formula & symmetry & theory & convex hull distance ΔE$_{hull}$ [meV per atom] & atomization energy per atom [eV atom⁻¹] & total DOS at the Fermi energy [per eV per atom] & band-structure Sommerfeld coefficient γ$_{band}$ [mJ/(mol K²)] & mass per unit volume [g/cm3] & formation enthalpy with spin-orbit coupling [eV atom⁻¹] \\
\hline
ScMgCuAu & F$\bar{4}$3m & r²SCAN & 30 & 3.76 & 0.52 & 4.88 & 7.95 & -0.519 \\